| formula | functional | remark | result |
|---|---|---|---|
| NiIn in which silver replaces 4 of 12 nickel atoms | DFT-r2SCAN | it fails the test of stability | volumetric change from elements to compound -4.09 %; formation enthalpy -0.1335 eV/atom; energy above the convex hull of competing phases 0.0522 eV/atom |
| PtBi$_{2}$ crystal | DFT-r2SCAN | - | volumetric change from elements to compound -11.4 %; formation enthalpy -80.1 kJ/mol; energy above the convex hull of competing phases -26.4 kJ/mol; Young's modulus (Y) 96.9 GPa; incompressibility 90 GPa; G 37 GPa |
| PdSn$_{4}$ in which nickel replaces 2 of 4 palladium atoms | DFT-r2SCAN | - | volumetric change from elements to compound -4.66 %; formation enthalpy -0.1757 eV/atom; energy above the convex hull of competing phases 0.0073 eV/atom |
| AgIn alloyed with Au at 2 of 10 Ag positions and Bi at 3 of 10 In positions | DFT-r2SCAN | it fails the test of stability | volumetric change from elements to compound -1.61 %; formation enthalpy 0.00789 eV/atom; energy above the convex hull of competing phases 0.12 eV/atom |